Computed values

beta-GaSe in P63/mmc, Mo substituting for Ga, 1 in 16; r2SCAN+D3(BJ) (remark: doubtful); net spin moment of the cell 1.001 μB; largest spin moment on one atom 0.932 μB
I3 Ru1 Y3 in P2_1/m, point defect Ta(Y) (12-fold site), 1 in 12; vdW-DF (remark: doubtful: the moment doesn't fit the electron count, so bands are partly filled on this k-mesh); net spin moment of the cell 1.108 μB; largest spin moment on one atom 0.753 μB
ScGa4Al3N8 in Cm, Zn substituting for Ga (site 4 of 4), 1 in 8; PBEsol (remark: doubtful); net spin moment of the cell 0.104 μB; largest spin moment on one atom 0.029 μB
WMo2Se2Te4 in P-6m2, Sb substituting for W, 1 in 4; optPBE-vdW (remark: doubtful); net spin moment of the cell 0.117 μB; largest spin moment on one atom 0.027 μB
Cr1 Cs2 F6 Na1 in Fm-3m, point defect V(Cs)^×, 40-atom cell; r2SCAN+rVV10; net spin moment of the cell 11 μB; largest spin moment on one atom 2.353 μB
Ba2 Ca1 O6 Se1 in Fm-3m, point defect Sb(Ca), 1 in 4; PBEsol (remark: doubtful); net spin moment of the cell 0.352 μB; largest spin moment on one atom 0.021 μB
Mo1 O6 Y3 in R-3, point defect Ti(Y), 8.33% Ti; OFR2 (remark: doubtful); net spin moment of the cell 11 μB; largest spin moment on one atom 2.383 μB
O3 Pb1 Rb2 in Pnma, point defect Ga(Pb), 1 in 4; r2SCAN; net spin moment of the cell 1 μB; largest spin moment on one atom 0.739 μB